Computed values

Formula  Theory  Remark  Vibrational thermal conductivity at 100 K in the Allen–Feldman model [W/(m·K)]  Vibrational thermal conductivity at 150 K in the Allen–Feldman model [W/(m·K)]  Vibrational thermal conductivity at 200 K in the Allen–Feldman model [W/(m·K)]  Vibrational thermal conductivity at 250 K in the Allen–Feldman model [W/(m·K)]  Vibrational thermal conductivity at 400 K in the Allen–Feldman model [W/(m·K)]  Vibrational thermal conductivity at 500 K in the Allen–Feldman model [W/(m·K)]
amorphous Si74P26 oxide  r2SCAN+rVV10  a learned potential made the glass; the cells have voids; this method failed its lab check; its conductivities tend to be low  0.407  0.565  0.678  0.760  0.909  0.964